Simulation summary

- B33 nitinol (TiNi) (Cmcm, no. 63): r2SCAN energy above hull 0.0 meV/atom, cohesive energy 5.07 eV/atom, states at Fermi level 0.38 per eV per atom, unenhanced Sommerfeld coefficient 1.82 mJ/(mol K²), density 6.54 g/cm³; vs experiment: TiNi (phase not stated): density 6450 kg/m³
- IrNi6Zn3 (P21/m, no. 11): r2SCAN energy above hull 22 meV/atom, cohesive energy 4.08 eV/atom, states at Fermi level 0.73 per eV per atom, unenhanced Sommerfeld coefficient 17.1 mJ/(mol K²), density 10.67 g/cm³, formation energy with spin-orbit coupling -0.138 eV/atom